Li2MoBr6 (space group No. 148) / r2SCAN+U+rVV10 / M_tot (monolayer): 2 μB per formula unit / layer height h from lowest to highest nucleus: 2.96 Å / relaxation strain of the exfoliated layer: 0.0 % / center-to-center distance between adjacent layers in the bulk: 6.09 Å / shortest interlayer contact: 3.79 Å